* Ge2Zr3 [P4/mbm, #127]: r2SCAN magnetic moment 0.00 μB per formula unit
* Br6GeMn2 [P-31m, #162]: LDA (remark: another spin order may be lower) magnetic moment 10.00 μB per formula unit
* FeO2Zn [P4/mmm, #123]: r2SCAN (remark: another spin order may be lower) magnetic moment 4.03 μB per formula unit
* AlLiMnSb2 [P-4m2, #115]: r2SCAN magnetic moment 0.00 μB per formula unit
* Heusler MnRu2Si: r²SCAN+rVV10 (remark: in its own antiferromagnetic order) magnetic moment 0.00 μB per formula unit
* Fe5O12Tb3 [Ia-3d, #230]: r²SCAN+U (remark: 4f moments left out; the magnetic order is undecided) magnetic moment 5.0 μB per formula unit
* Bi4(TeO3)4ICl3 [P1]: HSE06 magnetic moment 0.00 μB per formula unit
* wadeite (K2O9Si3Zr): r2SCAN magnetic moment 0.00 μB per formula unit
* Na5Li4Ta3S12 [P2/c]: r2SCAN magnetic moment 0.00 μB per formula unit
* Ga2S9 [Aea2]: r²SCAN+rVV10 magnetic moment 0.00 μB per formula unit
* Cr2S4Ti [Cm, #8]: r2SCAN (remark: the magnetic order is undecided) magnetic moment 1.98 μB per formula unit
* ZrAl3-type MgPd3: r2SCAN magnetic moment 0.00 μB per formula unit
* As2EuMn2 [P-3m1, #164]: SOGGA (remark: not the ground state) magnetic moment 11.19 μB per formula unit
* HfO4V [P21, #4]: PBEsol (remark: another spin order may be lower) magnetic moment 1.00 μB per formula unit
* CoFeGaV [F-43m, #216]: r2SCAN magnetic moment 0.00 μB per formula unit
* Fe6InSn [P4/mmm, #123]: PBEsol (remark: another spin order may be lower) magnetic moment 12.89 μB per formula unit
* CoLuOP [P4/nmm, #129]: LDA magnetic moment 0.42 μB per formula unit
* CoGe2Ho [Cmcm, #63]: PBEsol (remark: other calculations of this phase find no net moment) magnetic moment 3.68 μB per formula unit
* O11Se2V2 [C2/c, #15]: r²SCAN+rVV10 magnetic moment 0.00 μB per formula unit
* Al6CrTi [P4/mmm, #123]: PBEsol magnetic moment 1.52 μB per formula unit
* F2HgMgP2Sr2 [P-4m2, #115]: r²SCAN+rVV10 magnetic moment 0.00 μB per formula unit
* CoFePt [I4mm, #107]: PBEsol magnetic moment 4.69 μB per formula unit
* BaBiMnSb [Imm2, #44]: r2SCAN magnetic moment 0.00 μB per formula unit
* CsNiO2Rb [Cmcm, #63]: PBEsol (remark: another spin order may be lower) magnetic moment 2.0 μB per formula unit